First-principles data

Calculations on trigonal Ru2K3RbO8 in P-3m1 with DFT-r2SCAN yield a minimum ruthenium–oxygen bond distance d$_{min}$ of 1.75 Å, a minimum potassium–oxygen bond distance d$_{min}$ of 2.49 Å and a minimum rubidium–oxygen bond distance d$_{min}$ of 2.70 Å. With PET-OMat-S (machine-learned potential), we obtain for InAlPSb in Pmc21 a lowest zone-center optical phonon frequency (negative if imaginary) of 35.60 cm⁻¹, a direction-averaged lattice contribution to the thermal conductivity at room temperature of 12.32 W/(m K) and an average lattice thermal conductivity of the isotopically pure crystal at room temperature of 12.40 W/(m K). With DFT-r2SCAN, we obtain for Ag$_{3}$NSeO$_{3}$ in R3c an electron Fröhlich parameter α$_{e}$ of 1.33, an e⁻ polaron binding energy of 41 meV, an electron polaron effective mass of 0.59 mₑ, a dimensionless Fröhlich hole–phonon coupling constant of 2.75, an E$_{bind}$ of the hole polaron of 85 meV and a hole effective mass including the polaron correction of 3.5 mₑ. Calculations on Y$_{2}$Ag$_{2}$Te$_{3}$Se in Cm with DFT-HSE06 yield a calculated lowest direct bandgap of 1.30 eV, a calculated band gap with SOC of 1.23 eV and a calculated min. direct gap (incl. SOC) of 1.23 eV. Calculations on the (100) surface of VPd in Pnma (9.2 Å film) with DFT-PBEsol yield a net magnetic moment μ of 0.16 μ_B/atom. Calculations on C$_{52}$H$_{62}$Si$_{2}$ in P$\bar{1}$ with rVV10 (remark: doubtful: the cell isn't fully relaxed) yield a calculated E$_{gap}$ of 0.56 eV. Calculations on PdSbAs in P2$_{1}$3 with DFT-r2SCAN yield a density of states at the Fermi level of 0.25 per eV per atom. Calculations on TiNbMnNi in F$\bar{4}$3m with DFT-r2SCAN yield a net magnetic moment μ of 0.00 μ_B/atom. With r2SCAN shifted to the HSE06 gap, we obtain for CsGdP$_{4}$O$_{12}$ in P2$_{1}$/c an absorption threshold for vertical transitions at α = 1 μm⁻¹ of 7.58 eV, a calculated E$_{onset}$ − E$_{g}$ of 0.01 eV, an absorption threshold for vertical transitions at α = 10 μm⁻¹ of 9.42 eV, a 589 nm absorption coefficient due to k-conserving transitions of 0.00 per μm and a limiting efficiency of a 0.5-micrometre-thick solar cell based on the direct absorption spectrum of 0.0 %. Calculations on TbTe in Fm-3m with DFT-r2SCAN (remark: 4f moments left out) yield a net magnetic moment μ of 0.00 μ_B/atom. Calculations on IrGe in contact with GaAs (001) with DFT-r2SCAN yield a γ$_{int}$ of 1.10 J/m². With r2SCAN with HSE06 band edges, we obtain for substitutional F on the O site in HfTiO$_{4}$ in P$\bar{1}$ (site 2i at 0.22 0.08 0.88, in the growth that favours it most) a formation energy with the Fermi level at midgap of -1.09 eV. Calculations on n-type carriers in Y$_{2}$Ru$_{3}$Ge$_{5}$ in Ibam with HSE06 + SOC yield a S (300 K, doping 1e+18 cm⁻³) of -2 μV/K, a S (300 K, doping 1e+19 cm⁻³) of -3 μV/K, a S (300 K, doping 1e+20 cm⁻³) of -18 μV/K and a S (300 K, doping 1e+21 cm⁻³) of -12 μV/K. Calculations on Li$_{2}$InGaTe$_{4}$ in I$\bar{4}$ (at 8 GPa) with SevenNet-0+D3(BJ) (machine-learned potential) (remark: doubtful: it relaxed to a cell whose proportions differ from the given one's by over 8%) yield a lowest zone-center optical phonon frequency (negative if imaginary) of -26.39 cm⁻¹. Calculations on substitutional In on the Zn site (4-fold site) in Y$_{2}$AgZn$_{3}$Ga$_{4}$ in P$\bar{4}$m2 (1 in 12) with DFT-r2SCAN yield a unit cell dimension a of 4.141 Å, a length of lattice vector c of 10.82 Å, an average distance from the dopant site to its 4 nearest neighbors of 2.703 Å and a ΔV$_{atom}$/V$_{atom}$ of 1.175 %. Calculations on Ca$_{3}$PtZn$_{3}$ in C2/m with DFT-r2SCAN (remark: metallic, and in good metals electrons carry most of the heat) yield a K/μ of 2.68, a longitudinal wave velocity of 3.58 km s⁻¹, a transverse speed of sound of 1.79 km s⁻¹, an average sound speed v$_{avg}$ of 2.00 km s⁻¹, a characteristic Debye temperature Θ of 208 K and a lower limit of lattice thermal conductivity of 0.48 W/(m K). Calculations on SnTe in Pnma with HSE06 + SOC yield an intrinsic Seebeck coefficient at 600 K of -103 μV/K and an intrinsic Seebeck coefficient at 900 K of -98 μV/K. With DFT-r2SCAN, we obtain for ScSn$_{2}$ in I4$_{1}$/amd a Sc-projected ⟨ω$_{ph}$⟩ of 171 cm⁻¹ and a Sn-projected ⟨ω$_{ph}$⟩ of 105 cm⁻¹. With r2SCAN+rVV10 with HSE06 band edges, we obtain for substitutional N on the S site in 1T-SnSeS a 0–0 transition energy for hole capture starting from charge state -1 of 0.91 eV, a reorganisation energy λ for hole capture by a centre of charge -1 of 0.48 eV, a mean phonon energy ħω for hole capture at q = -1 of 18 meV, a lower bound on the Huang–Rhys factor S for hole capture in charge state -1 of 26.5, a classical activation energy for non-radiative capture of a hole by the defect with charge -1 of 0.10 eV and a PL peak position for radiative hole capture by the -1 charge state of 0.43 eV. Calculations on SrMo$_{2}$O$_{2}$(P$_{2}$O$_{7}$)$_{2}$ in P2$_{1}$/c with DFT-HSE06 yield a max abs(m) in Mo atomic spheres of 0.42 Bohr magnetons. Calculations on a tetragonal Zr$_{2}$Ni (110)/orthorhombic AlGaN$_{2}$ (010) [wurtzite (10-10)] stack with r2SCAN+rVV10 (remark: this method failed a lab check: work of separation) yield a work of separation of 3.11 J/m². Calculations on ZrTa$_{2}$W in P4/mmm with DFT-PBEsol yield a lowest zone-center optical phonon frequency (negative if imaginary) of 80.16 cm⁻¹, a basal-plane resistivity due to electron-phonon scattering at room temperature of 24.68 μΩ·cm, a phonon-limited resistivity along the c axis at room temperature of 41.07 μΩ·cm, a total EPC strength λ of 1.056 and an electronic mean free path ℓ at room temperature of 2.668 nm. With r2SCAN+rVV10, we obtain for Y$_{4}$SiAsTe$_{2}$ in P2/m a CIE 1976 lightness of 65, a color coordinate a* of 1, a b* value of 1 and a C* of 2. Calculations on a pair made of substitutional Mg on the Si site and an O vacancy in low quartz (SiO$_{2}$) with DFT-HSE06 (remark: the host may rearrange around Mg_Si–v_O(+2); a lower state of Mg_Si–v_O(+2) may be missing; Mg_Si–v_O(+2) may not be converged) yield a total magnetic moment in charge state +2 of 0 Bohr magnetons.